Compound & Symmetry & Method & Result \\
\hline
Sr$_2$Ta$_2$Mo$_2$O$_{13}$ (strontium tantalum molybdenum oxide) & Fmm2, #42 & r2SCAN & volume of the unit cell (Z = 4) 1004 Å³; volume per atom 13.21 Å³ \\
AlB$_3$N$_2$P$_2$ & P3m1, #156 & GFN1-xTB (tight binding) & volume of the unit cell (Z = 1) 106.8 Å³ \\